Calculated properties

Within r²SCAN, AuPO₄ (C2/c, no. 15) is found to have a unit cell volume (24 atoms) of 340.1 Å³.

Ni₂LuF₈ (I4̄2m, no. 121) was studied in PBE+U, where its conventional cell volume (22 atoms) equals 257.6 Å³ and its volume per atom equals 11.71 Å³.

Co₂AgBr₆ (C2/c, no. 15) was studied in r2SCAN+U+rVV10, where its unit-cell volume (36 atoms) equals 996.5 Å³ and its volume per atom equals 27.68 Å³.

Within PBEsol, Sc₅As₄S (I4/mmm, no. 139) is found to have a cell volume V (Z = 2) of 385.3 Å³.

Within r²SCAN, AlBe₄Fe (F4̄3m, no. 216) is found to have a unit-cell volume (Z = 4) of 217.7 Å³ and a volume per atom of 9.070 Å³.

Cd₄S₃Se (Cm, no. 8) was studied in PET-OMAD-S (machine-learned potential), where its cell volume V equals 409.1 Å³, its number of formula units Z equals 2 and its volume per atom equals 25.57 Å³.

Sn₂CaBaO₆ (P4mm, no. 99) was studied in PBE, where its volume of the unit cell (10 atoms) equals 142.3 Å³.

Within PBEsol, GaInSb₂ (Pmn2₁, no. 31) is found to have a conventional cell volume of 251.7 Å³, a number of atoms in the cell of 8 and a volume per atom of 31.47 Å³.

Ni₃Li₅N₃ (P6̄2m, no. 189) was studied in r²SCAN, where its unit cell volume (Z = 1) equals 125.1 Å³ and its volume per atom equals 11.37 Å³.

Within r2SCAN+rVV10, CsAu (Pm-3m) is found to have a conventional cell volume (2 atoms) of 73.54 Å³.

SrGeV₂O₈ (P3̄, no. 147) was studied in PET-MAD-S 1.6+D3(BJ) (machine-learned potential), where its cell volume V (12 atoms) equals 159.8 Å³.

PdMo₂Nb₃ (P4/mmm, no. 123) was studied in PET-MAD-S 1.6 (machine-learned potential), where its cell volume V (Z = 1) equals 100.6 Å³.

PtZrGe (F4̄3m, no. 216) was studied in HSE06, where its unit cell volume (Z = 4) equals 232.7 Å³.

Within r²SCAN, BiAg₂Ca₄SbS₈ (C2/m, no. 12) is found to have a unit cell volume (32 atoms) of 725.7 Å³ and a volume per atom of 22.68 Å³.

Within PBEsol, Zn₃ZrTi₂ (P4/mmm, no. 123) is found to have a conventional cell volume (Z = 1) of 95.11 Å³ and a volume per atom of 15.85 Å³.

Within PET-MAD-S 1.6 (machine-learned potential), AuAlS2 (P42/m) is found to have a volume of the unit cell (8 atoms) of 210.0 Å³ and a volume per atom of 26.25 Å³.

Sn₂SeTe (Pmm2, no. 25) was studied in SCAN, where its unit cell volume equals 121.6 Å³ and its number of atoms in the cell equals 4.

Zr5Ti3N8 (R-3m) was studied in r²SCAN, where its unit cell volume (hexagonal axes) equals 534.2 Å³ and its number of formula units Z equals 3.

Cd₂SSe (P3m1, no. 156) was studied in Stillinger-Weber (force field), where its cell volume V equals 104.9 Å³, its number of formula units Z equals 1 and its volume per atom equals 26.23 Å³.

NaLiS (F-43m) was studied in PBEsol, where its cell volume V (Z = 4) equals 233.1 Å³.

Within PBEsol, Ir₅V (Cmmm, no. 65) is found to have a unit cell volume (Z = 2) of 165.4 Å³.

TaInO₄ (C2/m, no. 12) was studied in PBEsol, where its volume of the unit cell (Z = 4) equals 341.4 Å³ and its volume per atom equals 14.22 Å³.

Within vdW-DF-cx, NbSeCl (P3̄m1, no. 164) is found to have a cell volume of 122.7 Å³ and a number of formula units Z of 2.

Al₆Ga₈Ag (P3̄, no. 147) was studied in r²SCAN, where its volume of the conventional unit cell equals 271.4 Å³ and its number of atoms in the cell equals 15.

SrLu2O4 (Pnma) was studied in r²SCAN, where its unit-cell volume equals 389.5 Å³ and its number of formula units Z equals 4.

Na₆H₂Cl₃F (Cm, no. 8) was studied in PBEsol, where its unit cell volume (24 atoms) equals 430.6 Å³.

Os₂Th (Fd3̄m, no. 227) was studied in PBE, where its conventional cell volume equals 460.6 Å³, its number of formula units Z equals 8 and its volume per atom equals 19.19 Å³.

HfTiCu (P4/nmm) was studied in PET-MAD-S 1.6 (machine-learned potential), where its unit cell volume equals 100.7 Å³ and its number of atoms in the cell equals 6.

NbSiBi (P4/nmm, no. 129) was studied in MS1, where its unit cell volume equals 115.8 Å³ and its number of atoms in the cell equals 6.

Within r²SCAN, MnSe (Cmc2₁, no. 36) is found to have a volume of the unit cell (Z = 4) of 200.1 Å³ and a volume per atom of 25.02 Å³.

KH₂PO₃Se (Cm, no. 8) was studied in r²SCAN, where its cell volume V (16 atoms) equals 237.6 Å³ and its volume per atom equals 14.85 Å³.

Within PBEsol, Zn₂HgTe₃ (P6₃mc, no. 186) is found to have a unit-cell volume (Z = 2) of 360.3 Å³ and a volume per atom of 30.02 Å³.